Compound, Symmetry, Functional, Result
langasite-type Sr3Al3NbSi2O14, -, r²SCAN0, total spin moment per formula unit 0.00 μB
calcium yttrium aluminate (CaYAlO4), "C2/m, #12", r²SCAN, total magnetic moment 0.00 μB/formula unit
RbCrSe2, "R3m, #160", LDA, net magnetic moment 3.0 μB per formula unit
SrZn2As2, P-3m1, r²SCANh, total magnetic moment 0.00 μB per formula unit